r²SCAN+rVV10 run on YOF(0001) on GeSe(100) finished: ideal work of separation = 0.31 J/m2, shortest film–substrate distance = 2.79 angstrom, interface dipole = 0.06 eV
r²SCAN run on chalcopyrite AlAgSe2 (remark: without LO-TO splitting) finished: maximum zone-center phonon frequency (no LO-TO splitting) = 360 cm^-1
r²SCAN run on Al4Co5P2 (space group #164) (remark: the magnetic order is undecided) finished: magnetic moment per atom = 0.00 Bohr magnetons per atom
r²SCAN run on Ga2Ni5Mg (space group #139) finished: mean atoms-in-molecules (AIM) charge on Mg = 1.59 e, mean atoms-in-molecules (AIM) charge on Ni = -0.44 e, mean atoms-in-molecules (AIM) charge on Ga = 0.30 e